r²SCAN run on SrRh (Pnma, #62) finished: principal component of the electric field gradient at the strontium site = -4.95 ×10²¹ V/m², quadrupole asymmetry parameter for strontium = 0.12, unsigned quadrupole coupling constant (QCC) of Sr = 36.5 MHz, max. NQR freq. (Sr) = 6.07 MHz, principal component of the electric field gradient at the rhodium site = 6.76 ×10²¹ V/m², quadrupole asymmetry parameter for rhodium = 0.54
r2SCAN+rVV10 run on La₄SnP₂ (I-42d, #122) finished: principal component of the electric field gradient at the lanthanum site = 9.30 ×10²¹ V/m², quadrupole asymmetry parameter for lanthanum = 0.93, unsigned quadrupole coupling constant (QCC) of La = 46.3 MHz, max. NQR freq. (La) = 9.01 MHz, principal component of the electric field gradient at the tin site = 0.26 ×10²¹ V/m², quadrupole asymmetry parameter for tin = 0.00
r²SCAN run on Y₂Cu₃Zn₄Al (P-4m2, #115) finished: principal component of the electric field gradient at the yttrium site = 4.44 ×10²¹ V/m², quadrupole asymmetry parameter for yttrium = 0.03, principal component of the electric field gradient at the aluminum site = -1.13 ×10²¹ V/m², quadrupole asymmetry parameter for aluminum = 0.00, unsigned quadrupole coupling constant (QCC) of Al = 4.00 MHz, max. NQR freq. (Al) = 1.20 MHz
r²SCAN run on WFeB3 (Cmcm) finished: principal component of the electric field gradient at the tungsten site = 10.5 ×10²¹ V/m², quadrupole asymmetry parameter for tungsten = 0.50, principal component of the electric field gradient at the iron site = -5.19 ×10²¹ V/m², quadrupole asymmetry parameter for iron = 0.47
r²SCAN run on BiScO₃ (Pnma, #62) finished: principal component of the electric field gradient at the bismuth site = -12.8 ×10²¹ V/m², quadrupole asymmetry parameter for bismuth = 0.72, unsigned quadrupole coupling constant (QCC) of Bi = 131 MHz, max. NQR freq. (Bi) = 20.9 MHz, principal component of the electric field gradient at the scandium site = 0.70 ×10²¹ V/m², quadrupole asymmetry parameter for scandium = 0.71
r²SCAN run on Ba₂Zn₅Ge₃ (Ibam, #72) finished: principal component of the electric field gradient at the barium site = 3.77 ×10²¹ V/m², quadrupole asymmetry parameter for barium = 0.04, unsigned quadrupole coupling constant (QCC) of Ba = 21.5 MHz, max. NQR freq. (Ba) = 10.7 MHz
r²SCAN run on Ca₂Ir₄GaP₃ (P-4m2, #115) finished: principal component of the electric field gradient at the calcium site = 1.40 ×10²¹ V/m², quadrupole asymmetry parameter for calcium = 0.48, unsigned quadrupole coupling constant (QCC) of Ca = 1.38 MHz, max. NQR freq. (Ca) = 0.289 MHz, principal component of the electric field gradient at the gallium site = -5.33 ×10²¹ V/m², quadrupole asymmetry parameter for gallium = 0.00
r²SCAN run on CaRh4Ge2 (P42/mnm) finished: principal component of the electric field gradient at the germanium site = 6.93 ×10²¹ V/m², quadrupole asymmetry parameter for germanium = 0.21, unsigned quadrupole coupling constant (QCC) of Ge = 32.9 MHz, max. NQR freq. (Ge) = 5.45 MHz
r²SCAN run on ZrCo₅Si₃ (P6₃/m, #176) finished: principal component of the electric field gradient at the zirconium site = 4.56 ×10²¹ V/m², quadrupole asymmetry parameter for zirconium = 0.20, unsigned quadrupole coupling constant (QCC) of Zr = 19.4 MHz, max. NQR freq. (Zr) = 5.77 MHz
r²SCAN run on ScFe4P12 (Im-3) finished: principal component of the electric field gradient at the scandium site = 0.00 ×10²¹ V/m², principal component of the electric field gradient at the iron site = 5.13 ×10²¹ V/m², quadrupole asymmetry parameter for iron = 0.00, principal component of the electric field gradient at the phosphorus site = -5.46 ×10²¹ V/m², quadrupole asymmetry parameter for phosphorus = 0.69
r²SCAN run on VNi₄Ga₃ (P4/mmm, #123) finished: principal component of the electric field gradient at the vanadium site = 1.86 ×10²¹ V/m², quadrupole asymmetry parameter for vanadium = 0.00, unsigned quadrupole coupling constant (QCC) of V = 2.34 MHz, max. NQR freq. (V) = 0.502 MHz
r²SCAN run on alpha-Ga₄GeO₈ (C2/m, #12) finished: principal component of the electric field gradient at the germanium site = -9.04 ×10²¹ V/m², quadrupole asymmetry parameter for germanium = 0.45, unsigned quadrupole coupling constant (QCC) of Ge = 42.8 MHz, max. NQR freq. (Ge) = 7.02 MHz
r2SCAN+rVV10 run on PtVSe₄ (Cm, #8) finished: principal component of the electric field gradient at the vanadium site = 3.70 ×10²¹ V/m², quadrupole asymmetry parameter for vanadium = 0.26, unsigned quadrupole coupling constant (QCC) of V = 4.65 MHz, max. NQR freq. (V) = 0.989 MHz
r²SCAN run on LaNiPtZn (R3m, #160) finished: principal component of the electric field gradient at the lanthanum site = -10.9 ×10²¹ V/m², quadrupole asymmetry parameter for lanthanum = 0.00, unsigned quadrupole coupling constant (QCC) of La = 54.3 MHz, max. NQR freq. (La) = 11.6 MHz, principal component of the electric field gradient at the nickel site = 3.51 ×10²¹ V/m², quadrupole asymmetry parameter for nickel = 0.00
r²SCAN run on Co₅RhAl₆ (Cmmm, #65) finished: principal component of the electric field gradient at the rhodium site = 2.23 ×10²¹ V/m², quadrupole asymmetry parameter for rhodium = 0.07
r²SCAN run on Sr6PdAu3 (P21/m) finished: principal component of the electric field gradient at the palladium site = 5.94 ×10²¹ V/m², quadrupole asymmetry parameter for palladium = 0.54, unsigned quadrupole coupling constant (QCC) of Pd = 94.9 MHz, max. NQR freq. (Pd) = 27.1 MHz
r2SCAN+U run on SrMnO₂Br (Cmcm, #63) finished: principal component of the electric field gradient at the bromine site = 2.20 ×10²¹ V/m², quadrupole asymmetry parameter for bromine = 0.20, unsigned quadrupole coupling constant (QCC) of Br = 16.4 MHz, max. NQR freq. (Br) = 8.25 MHz
r²SCAN run on LaMg15 (P-6m2) finished: principal component of the electric field gradient at the lanthanum site = 4.75 ×10²¹ V/m², quadrupole asymmetry parameter for lanthanum = 0.00, unsigned quadrupole coupling constant (QCC) of La = 23.7 MHz, max. NQR freq. (La) = 5.07 MHz
r2SCAN+U run on CaV₂O₅ (Cmcm, #63) finished: principal component of the electric field gradient at the calcium site = -2.55 ×10²¹ V/m², quadrupole asymmetry parameter for calcium = 0.04, unsigned quadrupole coupling constant (QCC) of Ca = 2.52 MHz, max. NQR freq. (Ca) = 0.539 MHz, principal component of the electric field gradient at the vanadium site = 7.94 ×10²¹ V/m², quadrupole asymmetry parameter for vanadium = 0.44
r2SCAN+rVV10 run on SrBiSe₃ (C2/m, #12) finished: principal component of the electric field gradient at the strontium site = 4.92 ×10²¹ V/m², quadrupole asymmetry parameter for strontium = 0.62, unsigned quadrupole coupling constant (QCC) of Sr = 36.3 MHz, max. NQR freq. (Sr) = 5.86 MHz, principal component of the electric field gradient at the bismuth site = -30.2 ×10²¹ V/m², quadrupole asymmetry parameter for bismuth = 0.23
r2SCAN+rVV10 run on PbGa₂I₂Br₂ (C2/m, #12) finished: principal component of the electric field gradient at the lead site = 10.1 ×10²¹ V/m², quadrupole asymmetry parameter for lead = 0.29, principal component of the electric field gradient at the gallium site = -1.88 ×10²¹ V/m², quadrupole asymmetry parameter for gallium = 0.32, unsigned quadrupole coupling constant (QCC) of Ga = 7.78 MHz, max. NQR freq. (Ga) = 3.96 MHz
r²SCAN run on PtInTeO₆ (P4₂nm, #102) finished: principal component of the electric field gradient at the indium site = -6.39 ×10²¹ V/m², quadrupole asymmetry parameter for indium = 0.67, unsigned quadrupole coupling constant (QCC) of In = 119 MHz, max. NQR freq. (In) = 19.1 MHz, principal component of the electric field gradient at the tellurium site = -5.06 ×10²¹ V/m², quadrupole asymmetry parameter for tellurium = 0.35
r2SCAN+U run on CaV₃(P₂O₇)₂ (P2₁/c, #14) finished: principal component of the electric field gradient at the calcium site = -2.57 ×10²¹ V/m², quadrupole asymmetry parameter for calcium = 0.40, unsigned quadrupole coupling constant (QCC) of Ca = 2.53 MHz, max. NQR freq. (Ca) = 0.534 MHz
r2SCAN+rVV10 run on BaC₂S₂O₆F₆ (C2/c, #15) finished: principal component of the electric field gradient at the barium site = 7.38 ×10²¹ V/m², quadrupole asymmetry parameter for barium = 0.26, unsigned quadrupole coupling constant (QCC) of Ba = 42.1 MHz, max. NQR freq. (Ba) = 21.3 MHz, principal component of the electric field gradient at the carbon site = -3.29 ×10²¹ V/m², quadrupole asymmetry parameter for carbon = 0.06
r²SCAN run on ScRu₂Sn (P4/mmm, #123) finished: principal component of the electric field gradient at the scandium site = -0.28 ×10²¹ V/m², quadrupole asymmetry parameter for scandium = 0.00, unsigned quadrupole coupling constant (QCC) of Sc = 1.49 MHz, max. NQR freq. (Sc) = 0.320 MHz, principal component of the electric field gradient at the ruthenium site = -3.27 ×10²¹ V/m², quadrupole asymmetry parameter for ruthenium = 0.76
r2SCAN+rVV10 run on BaTm2Se4 (Pnma) finished: principal component of the electric field gradient at the barium site = 3.51 ×10²¹ V/m², quadrupole asymmetry parameter for barium = 0.50, unsigned quadrupole coupling constant (QCC) of Ba = 20.0 MHz, max. NQR freq. (Ba) = 10.4 MHz
r²SCAN run on WNi (P2₁/m, #11) finished: principal component of the electric field gradient at the tungsten site = -8.68 ×10²¹ V/m², quadrupole asymmetry parameter for tungsten = 0.62, principal component of the electric field gradient at the nickel site = 1.77 ×10²¹ V/m², quadrupole asymmetry parameter for nickel = 0.40, unsigned quadrupole coupling constant (QCC) of Ni = 6.93 MHz, max. NQR freq. (Ni) = 3.55 MHz
r²SCAN run on Sc₂MgAg (P4/mmm, #123) finished: principal component of the electric field gradient at the scandium site = -1.25 ×10²¹ V/m², quadrupole asymmetry parameter for scandium = 0.98, unsigned quadrupole coupling constant (QCC) of Sc = 6.65 MHz, max. NQR freq. (Sc) = 1.28 MHz, principal component of the electric field gradient at the magnesium site = -0.89 ×10²¹ V/m², quadrupole asymmetry parameter for magnesium = 0.00